Computed values

In1 N3 Sc2 (Pmmn), (010) slab, slab thickness = 9.1 Å / EV93 / surface electron affinity: 2.07 eV
Cd1 Cu2 S3 Se1 Si1 (Cm) / DFT-r2SCAN / largest linear electro-optic coefficient: 2.55 pm/V / largest product of the cubed refractive index and the Pockels coefficient: 50.5 pm/V / largest electro-optic n³r normalised to the permittivity along the field: 5.05 pm/V
Ba1 Ir1 Zn3 (Imma) / DFT-r2SCAN / PDOS(EF) of barium 5d orbitals per eV per atom of Ba: 0.74 / PDOS(EF) of iridium 5d orbitals per eV per atom of Ir: 0.23 / PDOS(EF) of zinc 3d orbitals per eV per atom of Zn: 0.010
Ge1 Pb2 Si7 (R3m) / HSE12s+SOC / computed energy gap: 0.00 eV
Hf2 O5 Sn1 (P2_1/c), scandium at the hafnium position (ScHf) / a hydrogen-like model (on r2SCAN+rVV10's band mass) (remark: a hydrogen-like estimate) / acceptor transition level of the dopant relative to the valence-band maximum: 0.06 eV / trap depth of the deepest defect level, relative to the nearest band edge: 0.06 eV
Ru5 Sc2 Si2 Zr1 (P4/mbm) / DFT-r2SCAN / PDOS(EF) of scandium 3d orbitals per eV per atom of Sc: 0.50 / PDOS(EF) of zirconium 4d orbitals per eV per atom of Zr: 0.43 / PDOS(EF) of ruthenium 4d orbitals per eV per atom of Ru: 0.69 / PDOS(EF) of silicon 3p orbitals per eV per atom of Si: 0.24
Ca2 Ni2 Si1 (Immm) / DFT-r2SCAN / Re εr at 633 nm wavelength: -2.9 / ε″(633 nm): 13
Cs1 Eu1 P1 Se4 (P2_1/m) / r2SCAN+rVV10 / average partial charge on cesium by Bader partitioning: 0.81 e / average partial charge on europium by Bader partitioning: 1.50 e / average partial charge on phosphorus by Bader partitioning: 0.52 e / average partial charge on selenium by Bader partitioning: -0.71 e